Calculated properties

At the r²SCAN level, YCo2Ge2 (P4/nmm) shows an electrons per atom (filled shells, Y 4d) of 2.1, a band centre from the Fermi level (filled shells, Y 4d) of -2.78 eV, an electrons per atom (filled shells, Co 3d) of 7.9, a band centre from the Fermi level (filled shells, Co 3d) of -1.78 eV, an electrons per atom (filled shells, Ge 4s) of 1.4 and a band centre from the Fermi level (filled shells, Ge 4s) of -9.14 eV.
According to r²SCAN, the Ge/Si0.25Ge0.75(001) heterojunction with an interfacial Ge or Si atom replaced by N (1.59 x 10^14 cm^-2) (remark: another sort of site lies lower; the alloy is an ordered stand-in) has a segregation energy (from the interior of Si0.25Ge0.75) of -0.01 eV, a segregation energy (from the interior of Ge) of -0.17 eV and a partition energy (inside Ge less inside Si0.25Ge0.75) of 0.16 eV.
At the the study of a defect in HSE06 (with r²SCAN's lattice and size correction) level, fluorine at an interstitial site (F_i) in CuGe12Si16P3 (P1) shows a defect's acceptor level by HSE06, above the valence-band top of 0.14 eV and a defect's deepest level by HSE06, from the nearer band edge of 0.14 eV.
According to r²SCAN, MnFeAl2 (Pmmm) has a mean Bader basin volume (Mn) of 15.7 Å³, a mean Bader basin volume (Fe) of 18.3 Å³ and a mean Bader basin volume (Al) of 9.5 Å³.
According to r²SCAN+rVV10 shifted to the HSE06 gap, C28H46Li2N4 (P-1) has a calculated onset above band gap of 0.02 eV and an efficiency of an ideal solar cell 0.5 μm thick by direct absorption of 13.4 %.
According to r²SCAN, AgZn2InTe4 (I-42m) has a lattice thermal conductivity in its best direction at 300 K by the Boltzmann equation in r2SCAN of 3.85 W/(m K) and a rise in the lattice thermal conductivity in r2SCAN at 300 K with one isotope of each element of 0.83 %.
At the r²SCAN level, a (101)-oriented marcasite-type CuSe2 surface (Se termination above Cu) shows an outer atoms move out from slab middle (Se) of 0.05 Å.
According to HSE06, ytterbium at the tantalum position (Yb_Ta) in amorphous Ta28.57O71.43 (remark: this method missed its lab check; a learned potential made the glass; only 2 of 6 sites gave a value) has a standard deviation over sites of the vertical level above valence band (charge -2 to -3) of 0.12 eV.